Computed values

Within r2SCAN, scandium tin silicide (Sc5Sn3Si) in P6_3/mcm, #193 is found to have a n(Si 3p) per atom summed over filled states of 3.0 and an occupied Si 3p band center relative to the Fermi level of -2.43 eV.